r2SCAN+rVV10 with HSE06 band edges run on Ag(111)/HfGeO4(112) finished: electron barrier = 3.12 eV
HISS run on Pt3Si (Pm-3m, #221) finished: calculated band gap = 0.0 eV